{"compound": "Cu2MgSiTe3S", "space_group": "Cm", "method": "r²SCAN+rVV10", "S_vib at 50 K [J/(mol K)]": 43.2, "S_vib at 100 K [J/(mol K)]": 109.6, "S_vib at 200 K [J/(mol K)]": 213.6, "S_vib at 298 K [J/(mol K)]": 284.8, "S_vib at 600 K [J/(mol K)]": 418.4, "S_vib at 1000 K [J/(mol K)]": 519.2}
{"compound": "Sc4C2O", "space_group": "R-3m, no. 166", "method": "r2SCAN", "E_above_hull [meV per atom]": 24, "cohesive energy (E_coh) [eV/atom]": 6.33, "DOS at E_F [per eV per atom]": 0.32, "band-structure Sommerfeld coefficient γ_band [mJ/(mol K²)]": 5.25, "calculated density [g/cm3]": 3.59}
{"compound": "chromium vanadate-III (CrVO4)", "method": "r²SCAN+U", "S_vib at 50 K [J/(mol K)]": 3.0, "S_vib at 100 K [J/(mol K)]": 16.2, "S_vib at 200 K [J/(mol K)]": 55.2, "S_vib at 298 K [J/(mol K)]": 92.4, "S_vib at 600 K [J/(mol K)]": 177.0, "S_vib at 1000 K [J/(mol K)]": 248.4}
{"compound": "Ru2WO7", "space_group": "P21, no. 4", "method": "PET-OMat, harmonic, on a structure that the potential relaxed and DFT didn't", "MLIP ratio of the top to the bottom of the first phonon gap (1 if gapless)": 1.05, "zero-point energy from a machine-learned potential [meV per atom]": 72.5, "MLIP vibrational entropy S_vib at 298 K [J/(mol K)]": 169}